{"compound": "Ti4CoBi2", "space_group": "I4/mcm", "system": "(101) surface, 10.9 Å film", "method": "PET-OMat-S (machine-learned potential)", "surface formation energy [J m-2]": 1.44}
{"compound": "orthorhombic As1 Cd1 P1", "space_group": "I2_12_12_1", "system": "(1 1 0) surface", "method": "r2SCAN", "surface formation energy [J m-2]": 0.70}
{"compound": "orthorhombic In1 S6 Y3", "space_group": "Cmc2_1", "system": "(0 2 1) surface", "method": "r²SCAN+rVV10", "surface formation energy [J m-2]": 0.80}
{"compound": "hexagonal Ca1 Ge3 O4", "space_group": "P-62c", "system": "(11-20) surface", "method": "r2SCAN", "surface formation energy [J m-2]": 0.44}
{"compound": "FeCo3Pd2", "space_group": "P3m1", "system": "(11-20) surface, 3.9 Å film", "method": "PET-OMat-S (machine-learned potential)", "surface formation energy [J m-2]": 1.91}
{"compound": "tetragonal Fe8 Nb3 Zr1", "space_group": "I-42d", "system": "(0 0 1) surface", "method": "r2SCAN", "surface formation energy [J m-2]": 2.70}
{"compound": "Sn4P3", "space_group": "R-3m", "system": "(10-14) surface", "method": "r²SCAN+rVV10", "surface formation energy [J m-2]": 0.62}
{"compound": "brannerite-type ZnV2O6", "system": "(1 0 0) surface, terminated by a half layer of Zn over O", "method": "r2SCAN", "surface formation energy [J m-2]": 0.67}
{"compound": "tetragonal Al1 Mo1 Ru1", "space_group": "I4mm", "system": "(1 1 0) surface, slab thickness = 8.3 Å", "method": "HSE06", "remark": "doubtful: it includes the strain energy of another functional's geometry", "surface formation energy [J m-2]": 2.64}
{"compound": "Cu3Au-type HfRh3", "system": "(2 2 1) surface", "method": "r2SCAN", "surface formation energy [J m-2]": 2.51}
{"compound": "rhombohedral Ba2 Ga1 Pt1", "space_group": "R3m", "system": "(0001) surface", "method": "r²SCAN+rVV10", "surface formation energy [J m-2]": 0.26}
{"compound": "PbSc3Te6", "space_group": "C2/m", "system": "(10-1) surface", "method": "r2SCAN", "surface formation energy [J m-2]": 0.22}
{"compound": "ZrSe2S", "space_group": "P21/m", "system": "(10-1) surface, ending in S over 2 Se", "method": "r²SCAN+rVV10", "surface formation energy [J m-2]": 0.33}
{"compound": "trigonal Ba3 Ni1 O9 Sb2", "space_group": "P-3m1", "system": "(0001) surface", "method": "r2SCAN", "surface formation energy [J m-2]": 1.00}
{"compound": "tetragonal ordered Ge0.2Si0.8C", "space_group": "I-4m2", "system": "(1 0 0) surface", "method": "r2SCAN", "surface formation energy [J m-2]": 3.08}
{"compound": "tetragonal O2 Ta1", "space_group": "I4_1/a", "system": "(1 0 1) surface", "method": "r2SCAN", "remark": "perhaps lowered by a distortion", "surface formation energy [J m-2]": 1.34}